MgCO3 (space group P321) by r²SCAN => lowest optical phonon at the zone centre (negative if imaginary) 129.0 cm⁻¹, mean lattice thermal conductivity at 300 K 10.25 W/(m K), lattice thermal conductivity across the c axis at 300 K 10.85 W/(m K), lattice thermal conductivity along the c axis at 300 K 9.044 W/(m K), mean lattice thermal conductivity at 300 K with a single isotope of each element 10.37 W/(m K); vs experiment: MgCO3 (magnesite, R-3c): thermal conductivity 5.83 W/(m K), thermal conductivity 5.84 W/(m K) (293 K)
Zr<sub>8</sub>Co<sub>2</sub>NiPd (space group P422) by EAM (force field) => lowest optical phonon at the zone centre (negative if imaginary) 80.01 cm⁻¹
tetragonal magnesium rhodium copper boride (MgRh2CuB) (space group P4/mmm, tetragonal) by AM05 => lowest optical phonon at the zone centre (negative if imaginary) 76.86 cm⁻¹
NbMoRu (space group P4/nmm) by GGA-PBEsol => lowest optical phonon at the zone centre (negative if imaginary) 78.05 cm⁻¹
BaHfN<sub>2</sub> (space group P4/nmm) by r²SCAN => lowest optical phonon at the zone centre (negative if imaginary) 70.89 cm⁻¹, mean electronic relative permittivity 6.489, long-wavelength refractive index (mean over directions) 2.547
InN (space group F-43m), -4.5% biaxial strain in the (110) plane, other dimensions held by GFN1-xTB (tight binding) => lowest optical phonon at the zone centre (negative if imaginary) 470.7 cm⁻¹
Li7TaO6 (space group R3), +2.4% uniaxial strain along [0001], other dimensions held by r²SCAN => lowest optical phonon at the zone centre (negative if imaginary) 185.5 cm⁻¹, mean electronic relative permittivity 3.231, long-wavelength refractive index (mean over directions) 1.798, birefringence (extraordinary less ordinary index) 0.054
TiMoAuAl (space group Pmmm) by GGA-PBEsol => lowest optical phonon at the zone centre (negative if imaginary) 115.5 cm⁻¹, electron-phonon coupling constant λ 0.352, electrons' mean free path at 300 K 5.966 nm
SrBi2Al2O7 (space group R32) by MACE-MPA-0 (machine-learned potential) => lowest optical phonon at the zone centre (negative if imaginary) -44.74 cm⁻¹
NbV<sub>2</sub>Si<sub>6</sub> (space group C222) by PET-MAD-S 1.6 (machine-learned potential) => lowest optical phonon at the zone centre (negative if imaginary) 171.0 cm⁻¹
SrOCl (space group C2/m) by rVV10 => lowest optical phonon at the zone centre (negative if imaginary) 92.82 cm⁻¹
Hg<sub>5</sub>ZnS<sub>5</sub>Te (space group Cm) by PET-OMat-S (machine-learned potential) => lowest optical phonon at the zone centre (negative if imaginary) -53.76 cm⁻¹